DFT results

Formula, Symmetry, Theory, Remark, Relative energy E_rel (reference: Pm ordering) [meV atom⁻¹]
monoclinic RhNiSi3Ge, P21/m, HSE06, doubtful: it includes the strain energy of another functional's geometry, 1.186